Calculated properties

Calculations on Ba2PdAg3Ga4 in P-4m2 with HSE12s yield a unit cell volume (Z = 1) of 235.5 Å³.
With DFT (PBE), we obtain for CeYAl2O6 in Pmc21 a unit cell volume (Z = 2) of 215.4 Å³.
Calculations on trigonal Ca$_{2}$SeH$_{2}$ in P-3m1 with DFT (r2SCAN) yield a unit cell volume (5 atoms) of 93.57 Å³.
With DFT (PBEsol), we obtain for trigonal In$_{2}$CO in P3m1 a conventional cell volume of 65.37 Å³ and a number of atoms in the cell of 4.
With r²SCAN+rVV10, we obtain for monoclinic Na$_{4}$YbSi$_{2}$Te$_{6}$ in C2 a unit-cell volume (Z = 2) of 775.3 Å³.
Calculations on triclinic Cr$_{2}$O$_{3}$F in P1 with r²SCAN+U yield a conventional cell volume of 177.8 Å³, a number of atoms in the cell of 18 and a volume per atom of 9.880 Å³.
Calculations on B2 PtAl in Pm-3m with vdW-DF3-opt2 yield a volume of the conventional unit cell (2 atoms) of 29.07 Å³ and a volume per atom of 14.53 Å³.
With hybrid DFT (HSE06), we obtain for orthorhombic Y$_{2}$ScRh$_{3}$Ni$_{3}$In$_{3}$ in Imm2 a unit cell volume of 408.1 Å³, a number of atoms in the cell of 24 and a volume per atom of 17.00 Å³.
With DFT (PBEsol), we obtain for cubic Sr$_{3}$Ca in Pm-3m a unit cell volume of 195.6 Å³ and a number of formula units Z of 1.
With rVV10, we obtain for Nb2Se in P4/nmm a unit cell volume (Z = 2) of 118.7 Å³.
Calculations on orthorhombic Ti$_{5}$VMn$_{6}$ in Immm with DFT (r2SCAN) yield a unit-cell volume (Z = 2) of 329.0 Å³.
With DFT (PBEsol), we obtain for D8m V$_{5}$Si$_{3}$ a volume of the conventional unit cell of 405.3 Å³ and a number of formula units Z of 4.
With MACE-MPA-0 (machine-learned potential), we obtain for monoclinic Ag$_{2}$CuAsS$_{4}$ in C2 a unit cell volume of 345.0 Å³ and a number of formula units Z of 2.
With DFT (PBE), we obtain for tetragonal Cs$_{2}$SrCaBi$_{2}$ in P-4m2 a unit cell volume of 293.5 Å³, a number of atoms in the cell of 6 and a volume per atom of 48.91 Å³.
Calculations on monoclinic Ni$_{8}$Sb$_{2}$P in C2/m with DFT (PBEsol) (remark: doubtful: it relaxed to a cell whose proportions differ from the given one's by over 8%) yield a cell volume V of 271.4 Å³ and a number of atoms in the cell of 22.
Calculations on monoclinic YScGaAl$_{3}$N$_{6}$ in C2 with DFT (PBE) yield a volume of the unit cell (Z = 2) of 247.0 Å³.
Calculations on AlB2-type TiB$_{2}$ in P6/mmm with DFT (r2SCAN) yield a cell volume of 25.53 Å³ and a number of atoms in the cell of 3.
With DFT (PBEsol), we obtain for tetragonal CuIn$_{3}$N$_{2}$S$_{2}$ in P-4m2 a cell volume V (Z = 1) of 143.5 Å³ and a volume per atom of 17.93 Å³.
With DFT (r2SCAN), we obtain for cubic TaVMn$_{2}$ in Fm-3m a volume of the conventional unit cell of 206.7 Å³ and a number of formula units Z of 4.
With r²SCAN+rVV10, we obtain for tetragonal Pd$_{7}$InGa$_{2}$ in I4/mmm a unit cell volume of 319.2 Å³, a number of atoms in the cell of 20 and a volume per atom of 15.96 Å³.
With DFT (r2SCAN), we obtain for orthorhombic RhPd$_{14}$Sb in Amm2 a volume of the conventional unit cell (32 atoms) of 485.8 Å³.
Calculations on hexagonal Ba$_{2}$SrI$_{6}$ in P-62m with DFT (r2SCAN) yield a unit cell volume of 368.8 Å³, a number of formula units Z of 1 and a volume per atom of 40.98 Å³.
With r²SCAN+U, we obtain for NaFe2O4 in P2/m a conventional cell volume of 81.55 Å³, a number of atoms in the cell of 7 and a volume per atom of 11.65 Å³.
Calculations on Li3Mn2Fe3O8 in Pc with DFT (r2SCAN) yield a unit cell volume of 365.1 Å³, a number of formula units Z of 2 and a volume per atom of 11.41 Å³.
With DFT (PBEsol), we obtain for TiV4Mo in Cmmm a cell volume V (Z = 2) of 166.0 Å³.
With DFT (r2SCAN), we obtain for cubic CaLaRh$_{4}$ in F-43m a unit cell volume of 437.5 Å³ and a number of atoms in the cell of 24.
Calculations on monoclinic Ta$_{2}$Cr$_{2}$CN$_{3}$ in C2/m with DFT (PBEsol) yield a unit cell volume of 149.5 Å³, a number of atoms in the cell of 16 and a volume per atom of 9.347 Å³.
With DFT (PBE), we obtain for trigonal MnCuTe$_{2}$ in P-3m1 a volume of the conventional unit cell of 88.40 Å³ and a number of atoms in the cell of 4.
With r²SCAN+D4, we obtain for trigonal Sb$_{2}$Te$_{3}$ in P-3m1 a conventional cell volume (5 atoms) of 168.2 Å³.
Calculations on monoclinic Ba$_{4}$Zn$_{2}$SbAsBi$_{2}$ in Cm with PET-OMAD-S (machine-learned potential) yield a volume of the unit cell of 713.0 Å³ and a number of formula units Z of 2.
With rVV10, we obtain for monoclinic VSi$_{2}$I$_{6}$ in C2/m a unit cell volume (18 atoms) of 613.8 Å³.
With DFT (r2SCAN), we obtain for La4CoGa in C2/c a conventional cell volume (24 atoms) of 704.4 Å³.